NbP3Ta2 (Pmc2_1) was studied in MACE-MPA-0 (machine-learned potential), where its volume of the unit cell (12 atoms) equals 191.9 Å³.
Within LAK, zinc-blende GeSn is found to have a volume of the unit cell of 244.9 Å³ and a number of atoms in the cell of 8.
BiCsNa2 (P6_3/mmc) was studied in r2SCAN+rVV10, where its volume of the unit cell equals 277.1 Å³ and its number of atoms in the cell equals 8.
AlB2O6Sr (R-3) was studied in DFT (PBEsol), where its volume of the unit cell (hexagonal axes) equals 323.9 Å³ and its number of atoms in the cell equals 30.
Within DFT (r2SCAN), Hf2IrMn (Fm-3m) is found to have a volume of the unit cell (16 atoms) of 263.5 Å³.
Within DFT (PBEsol), Ba4Ca5Sr4 (I4/m) is found to have a volume of the unit cell of 1293 Å³ and a number of atoms in the cell of 26.
HgPb4Pt (I422) was studied in SevenNet-0 (machine-learned potential), where its volume of the unit cell equals 326.4 Å³ and its number of atoms in the cell equals 12.
Ag3ClSe3Te (R3m) was studied in DFT (r2SCAN), where its volume of the unit cell (hexagonal axes) equals 674.1 Å³ and its number of atoms in the cell equals 24.
Within DFT (r2SCAN), Heusler ScNi2Sn (Fm-3m) is found to have a volume of the unit cell (Z = 4) of 239.5 Å³.
AuGaY (P6_3/mmc) was studied in DFT (r2SCAN), where its volume of the unit cell (Z = 2) equals 124.9 Å³.
Within DFT-LDA, CdHg2MgSe4 (Pm) is found to have a volume of the unit cell (8 atoms) of 216.8 Å³.
Within DFT-LDA, Ge7Si (P-4m2) is found to have a volume of the unit cell of 177.6 Å³ and a number of atoms in the cell of 8.